First-principles data

rock-salt RbCl (Fm-3m) by r²SCAN+D4 => cell volume V 286.2 Å³, number of atoms in the cell 8, volume per atom 35.77 Å³
tetragonal Hg2Zn5Te7 (I-4m2) by HSE12s+SOC => cell volume V (28 atoms) 860.0 Å³, volume per atom 30.71 Å³